{"formula": "Al3GaN4", "sg": "Pm, no. 6", "case": "antisite gallium on the aluminum sublattice (Ga_Al), Wyckoff 1a (0.5, 0, 0.33), at the chemical potential limit that most favors the defect", "xc": "r2SCAN with HSE06 band edges", "defect formation enthalpy with the Fermi energy at midgap [eV]": 0.06}
{"formula": "AuPdV", "sg": "I4mm, no. 107", "case": "(110) surface, t_film = 3.9 Å", "xc": "HSEsol", "remark": "doubtful", "net magnetization [μ_B/atom]": 0.9}